K₂PdS₂ (No. 71) by r2SCAN+SOC (remark: The undoped crystal's own electrons and holes change the coefficient by 10 μV/K or more up to 10¹⁸ per cm³ at 900 K, and the second set's often at heavier doping and lower temperature too. Those values hang on the gap, and on giving electrons and holes the same relaxation time. r2SCAN usually makes a gap too narrow. HSE06 gives these bands a gap of 2.24 eV) → relaxation-time-normalized electrical conductivity of the undoped crystal parallel to the a axis at 900 K 0.026 ×10¹⁸ per Ω m s, intrinsic electrical conductivity in the b direction divided by the relaxation time at 900 K 0.012 ×10¹⁸ per Ω m s, relaxation-time-normalized electrical conductivity of the undoped crystal parallel to the c axis at 900 K 0.00028 ×10¹⁸ per Ω m s
C₁₈H₂₀CuN₆O₁₀ (No. 2) by r2SCAN+rVV10 → per-atom electron population of the occupied N(2p) states 3.1, band center ε_2p − E_VBM of occupied N states -4.86 eV, per-atom electron population of the occupied H(1s) states 0.6, band center ε_1s − E_VBM of occupied H states -5.90 eV
AgAu4ZnAl2 (R-3m) by DFT (r2SCAN) → interband contribution to ε_2 at 3 eV 8.2, interband contribution to ε_2 at 5 eV 3.4
Heusler TiNi2Ga (Fm-3m) by N12 → lowest zone-centre optic mode frequency (negative when imaginary) 110.2 cm-1
V5Ga (Cmmm) by DFT (r2SCAN) (remark: The state that began with all its spins parallel has lost its moments, and lies 30 meV per spin above this order in r2SCAN, which is far less than parallel spins do in the model. So its spins don't follow the model, and none of these values can be relied on) → bandwidth of spin-wave excitations 473 meV, max. magnon speed 110 km s⁻¹
Ca₅O₆Sr (No. 12), missing Ca atom, 4g site at (0, 0.33, 0) by r2SCAN with HSE06 band edges → transition level ε(2−/−) measured from the VBM 1.39 eV, transition level ε(2−/−) measured down from the CBM 3.80 eV
AsBaY (No. 139) by DFT (r2SCAN) → near-Fermi-level density of states (DOS, window half-width ≈ 0.2 eV) 1.164 states/eV per atom
B₂Fe (No. 62) by DFT (PBEsol) → E_f -0.39 eV per atom
Cs2Li2CeS4 (C2/m) by hybrid DFT (HSE06) → theoretical VBM–CBM gap 2.07 eV
ordered MgIn₀.₂₅Ga₃.₇₅ (No. 123) by DFT (r2SCAN) → volume-normalised absorption cross-section of a small spherical particle in water over 400–700 nm 3.3 μm²/μm³, volume-normalised absorption cross-section of a small spherical particle in water over 700–1350 nm 0.77 μm²/μm³
Pu₃Rb₄Te₈U (No. 166) by r2SCAN+rVV10 → theoretical VBM–CBM gap 0.05 eV
CaGaLiN₂ (No. 14), electron carriers by HSE06+SOC → (PF/τ)_max (300 K, abs(S) ≥ 100 μV/K) 2.2 ×10¹⁰ W/(m K² s), (PF/τ)_max (600 K, abs(S) ≥ 100 μV/K) 29 ×10¹⁰ W/(m K² s)